Computed values

anatase-type ZrO2 (I41/amd) by PBE → unit-cell volume (Z = 4) 173.4 Å³
τ-zirconium monohydrogen phosphate by r2SCAN → unit-cell volume (104 atoms) 1387 Å³
HfZrTi2Ni2Ru2 (P-4m2) by PBEsol → unit-cell volume 120.3 Å³, number of atoms in the cell 8, volume per atom 15.04 Å³
Al5N3PAs (R3m) by PBEsol → unit-cell volume (hexagonal axes, 30 atoms) 421.2 Å³
NbTaTi2O8 (C2/m) by MACE-MPA-0 (machine-learned potential) → unit-cell volume 275.6 Å³, number of atoms in the cell 24
IrSn2 (Fm-3m) by PBEsol → unit-cell volume (12 atoms) 254.5 Å³
Ca3PbS4 (C2/m) by r2SCAN → unit-cell volume 770.2 Å³, number of formula units Z 4, volume per atom 24.07 Å³
GaAl2As3 (Cc) by r2SCAN → unit-cell volume 548.4 Å³, number of atoms in the cell 24, volume per atom 22.85 Å³